1. Pb2ZnI6 (P-31m), cell parameters taken from Pb2CdI6: r²SCAN+D3(BJ) minimum optical phonon frequency ω_min at the Γ point (imaginary modes negative) 10.73 cm-1
2. MgCoSi2O6 (C2/c): HSE06 maximum absolute site-projected moment within Co spheres 2.63 μ_B